vdW-DF3-opt2 predicts that Ga₄N₃As (Cm, #8) has a conventional cell volume (Z = 2) of 226.0 Å³.
PET-OMat-S (machine-learned potential) predicts that Al₂GaAs₃ (P3m1, #156) has a unit cell volume of 283.6 Å³ and a number of atoms in the cell of 12.